RuSr₄O₆ (R-3c) | r2SCAN | magnetic moment: 0.00 μB/atom
Au₃Pd₃V₂ (Fmmm) | optB88-vdW | magnetic moment: 0.66 μB/atom
V₂ThO₆ (C2/m) | r²SCAN+U | magnetic moment: 0.22 μB/atom
Y₂B₄C (Pbam) | r2SCAN | magnetic moment: 0.00 μB/atom
FeCo (110) (Pm-3m), 4.0 Å film | PBEsol+SOC | magnetic moment: 2.26 μB/atom
Ca2CuF8 (C2/m), (100) surface, 8.9 Å film | GAM | magnetic moment: 0.09 μB/atom
Cd₄HgS₅ (R3m) | r²SCAN+rVV10 | magnetic moment: 0.00 μB/atom
Ni₂₄CaSr₂₃O₇₂ (Cm) | r²SCAN+U | magnetic moment: 0.00 μB/atom
NiAgF₆ (R-3) | r²SCAN+U | magnetic moment: 0.12 μB/atom
Co3Ni3Si2 (R3m) | r2SCAN | magnetic moment: 0.68 μB/atom
ZnCuAgSiS₄ (P2₁/c) | HSE06 | magnetic moment: 0.00 μB/atom
GaSr₄Si₃ (Pmm2) | r2SCAN | magnetic moment: 0.00 μB/atom
Ga₂CuPN₄ (Pmn2₁) | r2SCAN | magnetic moment: 0.00 μB/atom
Co₄IrTa (F-43m), +1.5% biaxial strain in the (001) plane, other dimensions held | HSE06 | magnetic moment: 1.32 μB/atom
CrGe₂ (I4/mcm) | r2SCAN | magnetic moment: 0.00 μB/atom
PdCo₂CrN (P4/mmm) | PBEsol+SOC | magnetic moment: 0.85 μB/atom